DFT (r2SCAN) predicts that orthorhombic LiLa2InS5 [Cmc2_1, no. 36] has a distance to the convex hull of 31 meV per atom, a cohesive energy of 4.83 eV/atom and a density of 4.63 g/cm³.

r2SCAN+rVV10 gives monoclinic RbCdNpTe3 [P2_1/m, no. 11] a distance to the convex hull of 22 meV per atom, a cohesive energy of 3.54 eV/atom, a density of 5.98 g/cm³ and a formation energy with SOC of -1.034 eV/atom.

r2SCAN+U gives monoclinic RbPb2NpCl8 [P2/m, no. 10] a distance to the convex hull of 69 meV per atom and a density of 4.17 g/cm³.

r2SCAN+rVV10 predicts that rhombohedral Sn2SeI2 [R-3m, no. 166] has a distance to the convex hull of 29 meV per atom, a cohesive energy of 2.98 eV/atom, a density of 5.47 g/cm³ and a formation energy with SOC of -0.460 eV/atom.

r2SCAN+rVV10 predicts that orthorhombic Sr5Sb4 [Cmce, no. 64] has a distance to the convex hull of 0.0 meV per atom, a cohesive energy of 3.58 eV/atom, a density of 4.84 g/cm³ and a formation energy with SOC of -1.255 eV/atom.

r2SCAN+rVV10 gives monoclinic BaCuCl3 [P2_1/c, no. 14] a distance to the convex hull of 28 meV per atom, a cohesive energy of 4.10 eV/atom and a density of 4.00 g/cm³.

r2SCAN+rVV10 predicts that monoclinic TlTcH2Br8 [C2/m, no. 12] has a distance to the convex hull of 25 meV per atom, a cohesive energy of 2.62 eV/atom, a density of 4.78 g/cm³ and a formation energy with SOC of -0.478 eV/atom.

r2SCAN+rVV10 gives orthorhombic ordered InSe0.75S0.25 [Pmn2_1, no. 31] a distance to the convex hull of 139 meV per atom, a cohesive energy of 3.25 eV/atom and a density of 4.73 g/cm³.

r2SCAN+rVV10 predicts that monoclinic LiSbBr4 [P2/m, no. 10] has a distance to the convex hull of 27 meV per atom, a cohesive energy of 2.72 eV/atom, a density of 4.29 g/cm³ and a formation energy with SOC of -0.986 eV/atom.

DFT (r2SCAN) predicts that orthorhombic BaSrZr2O6 [Cmmm, no. 65] has a distance to the convex hull of 22 meV per atom, a cohesive energy of 6.80 eV/atom and a density of 5.78 g/cm³.

r2SCAN+rVV10 predicts that rhombohedral La4ZrN4 [R-3m, no. 166] has a distance to the convex hull of 57 meV per atom, a cohesive energy of 6.16 eV/atom and a density of 6.90 g/cm³.

DFT (r2SCAN) predicts that orthorhombic NaCaAlSi2O7 [Cmm2, no. 35] has a distance to the convex hull of 5 meV per atom, a cohesive energy of 6.09 eV/atom and a density of 2.92 g/cm³. Experiment gives NaCaAlSi2O7 (melilite, P-421m) a density of 2.912 g/cm³ (calculated from unit cell).

DFT (r2SCAN) predicts that rhombohedral Na3Ag(NO3)4 [R32, no. 155] has a distance to the convex hull of 9 meV per atom, a cohesive energy of 3.78 eV/atom and a density of 2.79 g/cm³.

r2SCAN+rVV10 gives orthorhombic ordered ZrSe1.5S0.5 [Pmn2_1, no. 31] a distance to the convex hull of 7 meV per atom, a cohesive energy of 5.48 eV/atom and a density of 4.93 g/cm³.

r2SCAN+U predicts that trigonal KFeCr2O8 [P-3, no. 147] has a distance to the convex hull of 5 meV per atom and a density of 3.10 g/cm³.

DFT (r2SCAN) gives johachidolite CaAlB3O7 a distance to the convex hull of 0.0 meV per atom, a cohesive energy of 6.63 eV/atom and a density of 3.45 g/cm³. As measured, it has a density of 3.44 g/cm³ (johachidolite, calculated from X-ray cell).

r2SCAN+U predicts that tetragonal LiCuCoF6 [P4_2nm, no. 102] has a distance to the convex hull of 7 meV per atom and a density of 4.21 g/cm³.

DFT (r2SCAN) predicts that tetragonal TiP2S6 [P4_2/m, no. 84] has a distance to the convex hull of 81 meV per atom, a cohesive energy of 3.86 eV/atom and a density of 2.38 g/cm³.

r2SCAN+rVV10 predicts that BaSb2F12 [P-1] has a distance to the convex hull of 0.0 meV per atom, a cohesive energy of 4.17 eV/atom, a density of 4.86 g/cm³ and a formation energy with SOC of -2.931 eV/atom.

r2SCAN+rVV10 predicts that trigonal C8HF7N2 [P3_2, no. 145] has a distance to the convex hull of 268 meV per atom, a cohesive energy of 5.21 eV/atom and a density of 2.08 g/cm³.

r2SCAN+rVV10 gives triclinic C14H10ClNO2 [P-1, no. 2] a distance to the convex hull of 255 meV per atom, a cohesive energy of 5.26 eV/atom and a density of 1.53 g/cm³.

r2SCAN+rVV10 predicts that trigonal Sr5Bi2Te2S6 [P-3m1, no. 164] has a distance to the convex hull of 9 meV per atom, a cohesive energy of 4.32 eV/atom, a density of 5.00 g/cm³ and a formation energy with SOC of -1.732 eV/atom.

r2SCAN+U+rVV10 gives tetragonal Rb2MnCl4F2 [I4/mmm, no. 139] a distance to the convex hull of 38 meV per atom and a density of 3.16 g/cm³.

DFT (r2SCAN) gives monoclinic Na3Mg2P5O16 [P2/c, no. 13] a distance to the convex hull of 0.0 meV per atom, a cohesive energy of 5.22 eV/atom and a density of 2.66 g/cm³.